- cadmium diarsenide (CdAs2) (P4_12_12, #92): r²SCAN+rVV10 lattice vibrational free energy at 50 K 27 meV per atom, lattice vibrational free energy at 100 K 21 meV per atom, lattice vibrational free energy at 200 K -3 meV per atom, lattice vibrational free energy at 298 K -38 meV per atom, lattice vibrational free energy at 600 K -187 meV per atom, lattice vibrational free energy at 1000 K -446 meV per atom
- Y3AlO6 (R-3): DFT-r2SCAN lattice vibrational free energy at 50 K 66 meV per atom, lattice vibrational free energy at 100 K 65 meV per atom, lattice vibrational free energy at 200 K 57 meV per atom, lattice vibrational free energy at 298 K 43 meV per atom, lattice vibrational free energy at 600 K -38 meV per atom, lattice vibrational free energy at 1000 K -202 meV per atom
- pyrochlore gadolinium stannate: DFT-r2SCAN lattice vibrational free energy at 50 K 62 meV per atom, lattice vibrational free energy at 100 K 61 meV per atom, lattice vibrational free energy at 200 K 51 meV per atom, lattice vibrational free energy at 298 K 33 meV per atom, lattice vibrational free energy at 600 K -59 meV per atom, lattice vibrational free energy at 1000 K -235 meV per atom
- TiP-type HfAs: DFT-r2SCAN lattice vibrational free energy at 50 K 29 meV per atom, lattice vibrational free energy at 100 K 24 meV per atom, lattice vibrational free energy at 200 K 4 meV per atom, lattice vibrational free energy at 298 K -27 meV per atom, lattice vibrational free energy at 600 K -167 meV per atom, lattice vibrational free energy at 1000 K -412 meV per atom
- Ni2CrTi3(PO4)6 (R3, #146): r²SCAN+U lattice vibrational free energy at 50 K 92 meV per atom, lattice vibrational free energy at 100 K 91 meV per atom, lattice vibrational free energy at 200 K 85 meV per atom, lattice vibrational free energy at 298 K 72 meV per atom, lattice vibrational free energy at 600 K 2 meV per atom, lattice vibrational free energy at 1000 K -142 meV per atom
- kilchoanite (tricalcium disilicate): DFT-r2SCAN lattice vibrational free energy at 50 K 80 meV per atom, lattice vibrational free energy at 100 K 79 meV per atom, lattice vibrational free energy at 200 K 71 meV per atom, lattice vibrational free energy at 298 K 57 meV per atom, lattice vibrational free energy at 600 K -20 meV per atom, lattice vibrational free energy at 1000 K -175 meV per atom
- Ba2VO4 (P2_1/c, #14): r²SCAN+U lattice vibrational free energy at 50 K 51 meV per atom, lattice vibrational free energy at 100 K 47 meV per atom, lattice vibrational free energy at 200 K 32 meV per atom, lattice vibrational free energy at 298 K 7 meV per atom, lattice vibrational free energy at 600 K -108 meV per atom, lattice vibrational free energy at 1000 K -317 meV per atom
- Ti2Ru3Sb2 (R3m, #160): DFT-r2SCAN lattice vibrational free energy at 50 K 36 meV per atom, lattice vibrational free energy at 100 K 33 meV per atom, lattice vibrational free energy at 200 K 18 meV per atom, lattice vibrational free energy at 298 K -7 meV per atom, lattice vibrational free energy at 600 K -127 meV per atom, lattice vibrational free energy at 1000 K -346 meV per atom
- D03-ordered Fe3Co: DFT-r2SCAN lattice vibrational free energy at 50 K 43 meV per atom, lattice vibrational free energy at 100 K 42 meV per atom, lattice vibrational free energy at 200 K 31 meV per atom, lattice vibrational free energy at 298 K 10 meV per atom, lattice vibrational free energy at 600 K -94 meV per atom, lattice vibrational free energy at 1000 K -291 meV per atom
- Ca2Sn3O8 (C2/m, #12): DFT-r2SCAN lattice vibrational free energy at 50 K 66 meV per atom, lattice vibrational free energy at 100 K 64 meV per atom, lattice vibrational free energy at 200 K 56 meV per atom, lattice vibrational free energy at 298 K 40 meV per atom, lattice vibrational free energy at 600 K -44 meV per atom, lattice vibrational free energy at 1000 K -211 meV per atom
- CrSi2-type niobium digermanide: DFT-r2SCAN lattice vibrational free energy at 50 K 33 meV per atom, lattice vibrational free energy at 100 K 30 meV per atom, lattice vibrational free energy at 200 K 14 meV per atom, lattice vibrational free energy at 298 K -12 meV per atom, lattice vibrational free energy at 600 K -137 meV per atom, lattice vibrational free energy at 1000 K -362 meV per atom
- MgCd2ZnTe4 (I-4): r²SCAN+rVV10 lattice vibrational free energy at 50 K 21 meV per atom, lattice vibrational free energy at 100 K 14 meV per atom, lattice vibrational free energy at 200 K -14 meV per atom, lattice vibrational free energy at 298 K -54 meV per atom, lattice vibrational free energy at 600 K -220 meV per atom, lattice vibrational free energy at 1000 K -499 meV per atom
- RbCO2N4 (C2/c, #15): DFT-r2SCAN lattice vibrational free energy at 50 K 112 meV per atom, lattice vibrational free energy at 100 K 109 meV per atom, lattice vibrational free energy at 200 K 97 meV per atom, lattice vibrational free energy at 298 K 79 meV per atom, lattice vibrational free energy at 600 K -4 meV per atom, lattice vibrational free energy at 1000 K -161 meV per atom
- CuZrF6·4H2O (P2_1/c, #14): r²SCAN+rVV10 lattice vibrational free energy at 50 K 161 meV per atom, lattice vibrational free energy at 100 K 159 meV per atom, lattice vibrational free energy at 200 K 149 meV per atom, lattice vibrational free energy at 298 K 134 meV per atom, lattice vibrational free energy at 600 K 58 meV per atom, lattice vibrational free energy at 1000 K -87 meV per atom
- In3PS3 (Pmn2_1, #31): r²SCAN+rVV10 lattice vibrational free energy at 50 K 35 meV per atom, lattice vibrational free energy at 100 K 30 meV per atom, lattice vibrational free energy at 200 K 10 meV per atom, lattice vibrational free energy at 298 K -20 meV per atom, lattice vibrational free energy at 600 K -154 meV per atom, lattice vibrational free energy at 1000 K -392 meV per atom
- Sr2Ag2ZrS5 (C2/m, #12): DFT-r2SCAN lattice vibrational free energy at 50 K 28 meV per atom, lattice vibrational free energy at 100 K 23 meV per atom, lattice vibrational free energy at 200 K 0.0 meV per atom, lattice vibrational free energy at 298 K -33 meV per atom, lattice vibrational free energy at 600 K -179 meV per atom, lattice vibrational free energy at 1000 K -431 meV per atom